With r²SCAN with spin–orbit coupling, we obtain for AlVO3 in Pnma, orthorhombic an orbital moments (spins along a, V) of -0.030 μB and an orbital moments (spins along b, V) of -0.030 μB. With r²SCAN with spin–orbit coupling, we obtain for YCo3Sn2 in P6/mmm an orbital moments (spins along c, Co) of 0.089 μB and an orbital moments (spins along a, Co) of 0.075 μB. With r²SCAN with spin–orbit coupling, we obtain for Ti2NbPd9 in P4/mmm an orbital moments (spins along c, Nb) of -0.030 μB and an orbital moments (spins along a, Nb) of -0.025 μB. With r²SCAN with spin–orbit coupling, we obtain for Cr3SeI6Br in P3m1 an orbital moments (spins along c, Cr) of 0.041 μB and an orbital moments (spins along a, Cr) of 0.038 μB. Calculations on MoMn2B4 in Immm with r²SCAN with spin–orbit coupling yield an orbital moments (spins along a, Mo) of -0.003 μB and an orbital moments (spins along b, Mo) of 0.000 μB. Calculations on Y2VPt9 in P4/mmm with r²SCAN with spin–orbit coupling yield an orbital moments (spins along c, V) of 0.077 μB and an orbital moments (spins along a, V) of 0.040 μB. Calculations on CoRh4Ga3 in Pmmm, orthorhombic with r²SCAN with spin–orbit coupling yield an orbital moments (spins along c, Co) of 0.111 μB and an orbital moments (spins along a, Co) of 0.108 μB. Calculations on Ni3TiS4 in P-43m, cubic with r²SCAN with spin–orbit coupling yield an orbital moments (spins along [1 −1 0], Ni) of 0.069 μB, an orbital moments (spins along [1 −1 0], Ti) of -0.003 μB, an orbital moments (spins along c, Ni) of 0.068 μB and an orbital moments (spins along c, Ti) of 0.000 μB. With r²SCAN with spin–orbit coupling, we obtain for Y2ScVO6 in R3 an orbital moments (spins along b, V) of -0.036 μB. Calculations on NbVSn4 in I4/mcm, tetragonal with r²SCAN with spin–orbit coupling yield an orbital moments (spins along c, V) of -0.023 μB, an orbital moments (spins along a, Nb) of -0.031 μB and an orbital moments (spins along a, V) of -0.030 μB. Calculations on Ni2Rh6Pt in C2/m, monoclinic with r²SCAN with spin–orbit coupling yield an orbital moments (spins along [0.74 0 1], Ni) of 0.064 μB, an orbital moments (spins along [0.74 0 1], Pt) of 0.024 μB, an orbital moments (spins along b, Ni) of 0.041 μB and an orbital moments (spins along b, Pt) of 0.047 μB. With r²SCAN with spin–orbit coupling, we obtain for NbCoRu2 in P4/mmm, tetragonal an orbital moments (spins along b, Co) of 0.070 μB and an orbital moments (spins along a, Co) of 0.071 μB.